Computed values

Compound  Space group  Method  Result
AgCuSnF<sub>6</sub>  P-31c, no. 163  DFT (r2SCAN)  m(Cu) 0.06 μB
NaMn<sub>2</sub>Cr<sub>3</sub>S<sub>8</sub>  R3m, no. 160  DFT (r2SCAN)  m(Cr) 2.73 μB
K<sub>3</sub>Mg<sub>2</sub>CoF<sub>9</sub>  P-3m1, no. 164  r2SCAN+U  m(Co) 2.65 μB
La21Co8Sn7C12  Fm-3m  DFT (r2SCAN)  m(Co) 0.30 μB
Tl4US4  C2/m  r2SCAN+rVV10  m(U) 1.90 μB
La<sub>3</sub>PtO<sub>7</sub>  Cmcm, no. 63  DFT (r2SCAN)  m(Pt) 0.31 μB
SrBiPtO6  P312  DFT (r2SCAN)  m(Pt) 0.30 μB; m(O) 0.09 μB
SrUBr<sub>6</sub>  C2/c, no. 15  r2SCAN+rVV10  m(U) 1.93 μB